DFT results

formula	symmetry	functional	result
trigonal AlIn2O4	P-3m1	r2SCAN	atomic volume 12.1 A^3/atom
monoclinic TlRbPSe4	P2_1/m	r2SCAN+rVV10	mean Bader effective charge QB of Rb 0.79 e; mean Bader effective charge QB of Tl 0.60 e; mean Bader effective charge QB of P 0.52 e; mean Bader effective charge QB of Se -0.48 e